First-principles data

K4BrCl3 (Imm2) was studied in HSE06 (remark: doubtful: it includes the strain energy of another functional's geometry), where its E_mix (ref. KCl and KBr, both P63/mmc) equals 3.924 meV/atom.